First-principles data

formula; symmetry; system; functional; remark; result
Ba2PbF6; Immm; +1.6% biaxial strain in the (010) plane, other dimensions held; HSE06; -; lowest optical phonon frequency at Γ (imaginary shown as negative) -58.57 cm⁻¹
O6Ru2Sr; P-31m, #162; at a temperature of 600 K; r2SCAN; -; "median phonon mean free path for heat conduction 9.3 nm; median group velocity vg of the heat carriers 2.6 km s⁻¹; median relaxation time of heat-carrying phonons 3.9 ps"
hexagonal Mo2GaC(0001) on top of monoclinic HfZrO4(001) [ferroelectric hafnia (100)]; -; -; r2SCAN+rVV10; -; "shortest nearest-neighbor distance across the interface 1.98 angstrom; interfacial dipole energy 0.228 eV"
CoGeO4Zn; P4122, #91; -; r2SCAN+U; -; "modulus of the cobalt nuclear quadrupole coupling e²Qq/h 20.3 MHz; Co NQR frequency ν_NQR (highest line) 4.08 MHz; principal EFG component Vzz at the Ge site 1.31 ×10²¹ V/m²; asymmetry parameter of the electric field gradient at Ge 0.62; modulus of the germanium nuclear quadrupole coupling e²Qq/h 6.19 MHz; Ge NQR frequency ν_NQR (highest line) 1.00 MHz"
Si2SrY; Amm2, #38; -; r2SCAN; -; mean atomic volume 24.5 Å³/atom
ordered GeSe0.2S0.8; R3m, #160; -; r2SCAN; -; mean atomic volume 22.1 Å³/atom
Al4Mg2O18Si5; Cccm, #66; lithium-on-magnesium substitution, in the growth regime where the defect forms most readily; r2SCAN with HSE06 band edges; further charges may be stable; defect formation energy E^f for a mid-gap Fermi level 0.47 eV
As2Rh3Sr; C2/m, #12; -; r2SCAN; -; mean atomic volume 17.5 Å³/atom
Bi2SiTe5; R-3m; -; r2SCAN+rVV10; -; "energy above the convex hull of competing phases 147 meV per atom; energy of cohesion 2.88 eV per atom"
LaY2RhPd2In3; Amm2; -; LDA; -; heat of formation -0.82 eV per atom
AlRh2Zn; P4/mmm, #123; -; BEEF-vdW; -; lowest optical phonon frequency at Γ (imaginary shown as negative) 129.3 cm⁻¹
Sc5Te8; C2/m; P substituting for Te (site 2 of 3), 1 in 16; PBEsol; -; substitution energy E_sub 1.58 eV
BaGe2Ru; P21/m, #11; -; r2SCAN; -; calculated bandgap energy 0.00 eV
LaYMgAg; F-43m; -; r2SCAN; -; "absorptive part of the interband relative permittivity at 0.5 eV 72; absorptive part of the interband relative permittivity at 0.75 eV 37; absorptive part of the interband relative permittivity at 1 eV 26; absorptive part of the interband relative permittivity at 1.25 eV 23; absorptive part of the interband relative permittivity at 1.5 eV 18; absorptive part of the interband relative permittivity at 2 eV 9.7"
Ra2NpPuO6; Fm-3m; -; HSE06; -; calculated bandgap energy 2.75 eV
Cu5PtSc6; Cmmm, #65; (010) slab, slab thickness = 20.5 Å; PBEsol; -; WF 3.55 eV
Fe3Ni3Pt2; Pmmm, #47; -; r2SCAN; -; "Ni spin moment magnitude (with SOC) 0.86 μB; Pt spin moment magnitude (with SOC) 0.38 μB; total spin magnetization with SOC 12.39 μB per formula unit"
Fe2GaMn; Fm-3m, #225; -; MS2; -; heat of formation -0.16 eV per atom
BaCa2LaIr; P4/mmm; -; r2SCAN; -; "n(Ba 5p) per atom summed over filled states 6.0; Ba 5p-band center vs. EF (occupied states) -14.58 eV; n(La 5d) per atom summed over filled states 2.6; La 5d-band center vs. EF (occupied states) -1.52 eV; n(La 4f) per atom summed over filled states 0.2; La 4f-band center vs. EF (occupied states) -1.71 eV"
Ta2V2CN; P-3m1; -; PET-MAD-S 1.6 (machine-learned potential); -; "Hill shear modulus 65.56 GPa; Hill Young's modulus EH 178.7 GPa; elastic modulus C11 374.4 GPa; elastic modulus C12 92.34 GPa; elastic modulus C13 148.8 GPa; elastic modulus C33 443.0 GPa"
Ca2Zr3O8; C2/m; Zr on Ca's site, in the growth that favours it most; r2SCAN with HSE06 band edges; further charges may be stable; defect formation energy E^f for a mid-gap Fermi level -2.57 eV
beta-barium orthotitanate; -; holes; r2SCAN + SOC; -; "(S²σ/τ)_max at T = 300 K 5.4 ×10¹⁰ W/(m K² s); (S²σ/τ)_max at T = 600 K 7.8 ×10¹⁰ W/(m K² s)"
1T-hafnium ditelluride; -; at a temperature of 300 K; r2SCAN+rVV10; -; "percentage ratio of third-order to harmonic forces under classical thermal sampling 18; percentage of the inverse lifetime of heat-carrying phonons due to four-phonon collisions 6; wave-like tunneling share of κL in percent 1"
O6PbRuTe; P312, #149; +2% equibiaxial strain in (0001); r2SCAN; -; magnetic moment 0.22 Bohr magnetons per atom
magnesium dodecaboride; Fm-3m, #225; -; r2SCAN shifted to the HSE06 gap; -; "n(0) 3.58; ε∞ 12.8; refractive index at a wavelength of 589 nm 4.54; direct absorption edge (α = 1 μm⁻¹) 1.92 eV; calculated E_onset − Eg 0.87 eV; direct absorption edge (α = 10 μm⁻¹) 2.27 eV"
BaOsIrB2; I-4m2; -; Meep, on r2SCAN; -; "extinction ratio of the wire-grid polariser at a wavelength of 248 nm 47.6 dB; optical transmission through the wire-grid polarizer (WGP) at 248 nm 42 %"
Ag4In9Y11; Cmmm, #65; -; r2SCAN; -; ρλ along the worst axis 65.2 ×10⁻¹⁶ Ω m²
As2CsH2O8Sc; P21/c, #14; -; HSE06; -; "calculated smallest direct band-gap energy Eg,dir 6.01 eV; calculated Eg (with SOC) 6.01 eV"
a-(Ta2O5)0.333(TiO2)0.4(PbO)0.267; -; -; r2SCAN+rVV10; a learned potential made the glass; "κ_min (Cahill-Pohl, 300 K) 0.75 W m⁻¹ K⁻¹; Cahill-Pohl minimum thermal conductivity at high temperature 0.80 W m⁻¹ K⁻¹; longitudinal acoustic (LA) sound velocity vLA 4.02 km s⁻¹; shear wave velocity 2.14 km s⁻¹"
GaSb/In0.0625Al0.9375P0.125Sb0.875 heterostructure, pseudomorphic on GaSb(001); -; -; HSE06 + SOC; -; "band offset VBM(first layer) − VBM(second layer) 0.463 eV; calculated bandgap of the first layer 0.589 eV; calculated bandgap of the second layer 1.378 eV"
BiFeLa3; R3m, #160; +2% biaxial strain in (0001), no Poisson relaxation; PBEsol; -; lowest optical phonon frequency at Γ (imaginary shown as negative) -56.39 cm⁻¹
LaMn2Si2; I4/mmm, #139; -; PBEsol; -; bulk modulus K 122 GPa